| Formula | Symmetry | System | Theory | Remark | Solution energy relative to the elemental solute [eV] |
|---|---|---|---|---|---|
| C49 HfSi2 | Cmcm, #63 | dilute As impurity | r2SCAN meta-GGA | it replaces Si; with a chemical potential of 0.0 eV for the replaced atom | 0.27 |